Crystal	Space group	System	Method	Remark	Result
tetragonal Ti-Zn-In compound Ti₆Zn₅In	P4/mmm	-	r²SCAN	-	formation energy -0.22 eV per atom
gallium nitride	-	carbon-cadmium pair (C_{N}–Cd_{Ga})	HSE06	C_N–Cd_Ga(+4) may not be converged; the host may rearrange around C_N(+3)	binding energy (positive if they attract) (Fermi level at the valence band's top) 4.56 eV
triclinic Y₄CoCr₃O₁₂ (yttrium cobalt chromium oxide)	P-1	-	r²SCAN+U	-	formation energy -3.07 eV per atom
monoclinic Cu₂Al₂TeSe₃	C2	-	r²SCAN	-	energy above hull 16 meV/atom; cohesive energy 3.76 eV/atom; density 4.93 g/cm³; formation energy with spin-orbit coupling -0.651 eV/atom